Task: estimate the DFT (r2SCAN) result for Ba₄LaSr₁₅ [P4/mmm, no. 123].
Answer: barium 5p occupation number per atom 6.0, EF-referenced center of mass of the occupied Ba 5p partial DOS -14.66 eV, lanthanum 5d occupation number per atom 2.8, EF-referenced center of mass of the occupied La 5d partial DOS -0.61 eV and lanthanum 4f occupation number per atom 0.030

Q: What does DFT (r2SCAN) give for Y2Ni3ZnSi4 [P-4m2]?
A: The yttrium 4d occupation number per atom is 2.3, the EF-referenced center of mass of the occupied Y 4d partial DOS is -2.95 eV, the nickel 3d occupation number per atom is 8.9, the EF-referenced center of mass of the occupied Ni 3d partial DOS is -2.45 eV, the zinc 3d occupation number per atom is 9.9 and the EF-referenced center of mass of the occupied Zn 3d partial DOS is -7.84 eV.

Q: What does DFT (r2SCAN) give for In₂Y₃Zn₄ [C2/m, no. 12]?
A: The indium 5p occupation number per atom is 3.0 and the EF-referenced center of mass of the occupied In 5p partial DOS is -2.20 eV.

Task: estimate the DFT (r2SCAN) result for B₄MoNbTa₂ [Amm2, no. 38].
Answer: boron 2p occupation number per atom 2.5 and EF-referenced center of mass of the occupied B 2p partial DOS -4.97 eV

Q: What does DFT (r2SCAN) give for MgRh₄Sn₆ [I-42m, no. 121]?
A: The rhodium 4d occupation number per atom is 8.5, the EF-referenced center of mass of the occupied Rh 4d partial DOS is -3.03 eV, the tin 5s occupation number per atom is 1.4, the EF-referenced center of mass of the occupied Sn 5s partial DOS is -7.90 eV, the tin 5p occupation number per atom is 2.6 and the EF-referenced center of mass of the occupied Sn 5p partial DOS is -3.59 eV.

Task: estimate the DFT (r2SCAN) result for O₁₉Sr₇W₄ [C2/m, no. 12].
Answer: tungsten 5d occupation number per atom 3.1, centre of gravity of the occupied W 5d states with respect to the top of the valence band -4.20 eV, oxygen 2p occupation number per atom 5.0 and centre of gravity of the occupied O 2p states with respect to the top of the valence band -2.18 eV

Task: estimate the DFT (r2SCAN) result for Ru5Rh7 [Cmmm].
Answer: ruthenium 4d occupation number per atom 7.1, EF-referenced center of mass of the occupied Ru 4d partial DOS -3.15 eV, rhodium 4d occupation number per atom 8.1 and EF-referenced center of mass of the occupied Rh 4d partial DOS -3.21 eV

Task: estimate the DFT (r2SCAN) result for AsIrO₆Zn [P-31c, no. 163].
Answer: zinc 3d occupation number per atom 9.9, EF-referenced center of mass of the occupied Zn 3d partial DOS -5.39 eV, iridium 5d occupation number per atom 6.4, EF-referenced center of mass of the occupied Ir 5d partial DOS -4.24 eV, arsenic 4s occupation number per atom 0.7 and EF-referenced center of mass of the occupied As 4s partial DOS -10.27 eV

Task: estimate the DFT (r2SCAN) result for B₅Ir₃Ta₂ [Imm2, no. 44].
Answer: tantalum 5d occupation number per atom 3.9, EF-referenced center of mass of the occupied Ta 5d partial DOS -3.67 eV, iridium 5d occupation number per atom 7.8, EF-referenced center of mass of the occupied Ir 5d partial DOS -4.02 eV, boron 2p occupation number per atom 2.5 and EF-referenced center of mass of the occupied B 2p partial DOS -4.84 eV

Q: What does r²SCAN+U give for Cu₂Li₂O₆Te [C2/m, no. 12]?
A: The oxygen 2p occupation number per atom is 5.1 and the centre of gravity of the occupied O 2p states with respect to the top of the valence band is -2.89 eV.

Task: estimate the DFT (r2SCAN) result for PtRu₂Ta₃ [Cmmm, no. 65].
Answer: tantalum 5d occupation number per atom 3.9, EF-referenced center of mass of the occupied Ta 5d partial DOS -2.90 eV, ruthenium 4d occupation number per atom 7.3, EF-referenced center of mass of the occupied Ru 4d partial DOS -2.92 eV, platinum 5d occupation number per atom 8.8 and EF-referenced center of mass of the occupied Pt 5d partial DOS -4.27 eV

Task: estimate the r²SCAN+rVV10 result for BaGaNiSr [R3m, no. 160].
Answer: gallium 4p occupation number per atom 2.9 and EF-referenced center of mass of the occupied Ga 4p partial DOS -1.93 eV

Task: estimate the r²SCAN+U result for Mn₂O₈PaY [C2, no. 5].
Answer: yttrium 4d occupation number per atom 1.1, centre of gravity of the occupied Y 4d states with respect to the top of the valence band -2.88 eV, manganese 3d occupation number per atom 4.8, centre of gravity of the occupied Mn 3d states with respect to the top of the valence band -3.83 eV, protactinium 6d occupation number per atom 1.5 and centre of gravity of the occupied Pa 6d states with respect to the top of the valence band -3.52 eV

Q: What does r²SCAN+rVV10 give for Ac₂NaTe₄Tl [P2/m, no. 10]?
A: The thallium 6s occupation number per atom is 1.9, the centre of gravity of the occupied Tl 6s states with respect to the top of the valence band is -4.38 eV, the thallium 6p occupation number per atom is 1.1, the actinium 6d occupation number per atom is 1.8, the actinium 5f occupation number per atom is 0.4 and the centre of gravity of the occupied Ac 5f states with respect to the top of the valence band is -2.59 eV.

Task: estimate the DFT (r2SCAN) result for MnPd₆Rh [C2/m, no. 12].
Answer: manganese 3d occupation number per atom 5.4, EF-referenced center of mass of the occupied Mn 3d partial DOS -2.98 eV, rhodium 4d occupation number per atom 8.2, EF-referenced center of mass of the occupied Rh 4d partial DOS -2.39 eV, palladium 4d occupation number per atom 9.3 and EF-referenced center of mass of the occupied Pd 4d partial DOS -2.72 eV

Q: What does r²SCAN+rVV10 give for CeGeS₄Tl₂ [P2/m, no. 10]?
A: The germanium 4s occupation number per atom is 1.9, the centre of gravity of the occupied Ge 4s states with respect to the top of the valence band is -6.14 eV, the germanium 4p occupation number per atom is 1.7, the sulfur 3p occupation number per atom is 4.5 and the centre of gravity of the occupied S 3p states with respect to the top of the valence band is -2.52 eV.